Simulation summary

| formula | space group | case | method | result |
|---|---|---|---|---|
| tetragonal Fe-Ni-Pd compound FeNiPd<sub>6</sub> | P4/mmm, #123 | - | r2SCAN meta-GGA | intensity reflection coefficient at 450 nm 64 %; intensity reflection coefficient at 550 nm 68 %; intensity reflection coefficient at 633 nm 73 %; intensity reflection coefficient at 650 nm 74 % |
| Sr3ZnTc2O9 | P-3m1, #164 | - | r2SCAN meta-GGA | Tc quadrupolar coupling magnitude 14.0 MHz; highest ν<sub>NQR</sub>(Tc) 2.32 MHz |
| cubic W-Mo-Tc compound WMo<sub>2</sub>Tc(331) surface | Fm-3m, #225 | - | r2SCAN meta-GGA | work function Φ 4.39 eV |
| rhombohedral Pb<sub>4</sub>CdSTe<sub>4</sub> | R-3m, #166 | at 8 GPa | CHGNet 0.3.0 (machine-learned potential) | minimum optical phonon frequency ω<sub>min</sub> at the Γ point (imaginary modes negative) 26.06 cm⁻¹ |
| tetragonal La<sub>2</sub>Ni<sub>4</sub>As<sub>3</sub>P | P-4m2, #115 | - | r2SCAN meta-GGA | CIELAB lightness 73; CIE a* 0.00; CIELAB b* 1; C* value in CIELAB color space 1 |
| MgCd2SbClI2 | Pm | - | DFT (PBEsol) | average electron effective mass 0.20 m0 |
| monoclinic Ti<sub>2</sub>Ta<sub>2</sub>C<sub>3</sub> (titanium tantalum carbide) | C2/m, #12 | (100) slab, top layer Ta, then Ti and, on the other side, top layer C, then Ta | r2SCAN meta-GGA | average surface formation energy 3.47 J/m²; azimuthally averaged mean surface stress (tensile > 0) 0.1 N/m |
| Ca2NiGa7 | P-4m2 | - | r2SCAN meta-GGA | Fermi-level DOS projected onto Ca 3d orbitals (per eV per Ca atom) 0.24; Fermi-level DOS projected onto Ni 3d orbitals (per eV per Ni atom) 0.63; Fermi-level DOS projected onto Ga 4s orbitals (per eV per Ga atom) 0.044; Fermi-level DOS projected onto Ga 4p orbitals (per eV per Ga atom) 0.23 |